Simulation summary

According to r²SCAN+U, Zr₈Mo₄O₁₅(O₂)(PO₄)₈ (P1, No. 1) has a volume of the unit cell of 1134 Å³, a number of formula units Z of 1 and a volume per atom of 16.43 Å³.